DFT results

Crystal & Space group & Functional & Result \\
\hline
YZn2Al2 & I4/mmm, no. 139 & r2SCAN & B0 89 GPa \\
SrZn2O3 & Immm, no. 71 & r2SCAN & dominant Raman mode frequency 383 cm⁻¹; percentage share of the strongest Raman line in the spectrum's area 55; scattering efficiency per unit path length and solid angle of the strongest Raman peak 29 ×10⁻⁹ per cm per sr; summed Raman efficiency ΣS_i (all peaks) 52 ×10⁻⁹ per cm per sr; mean optical dielectric constant 4.14 \\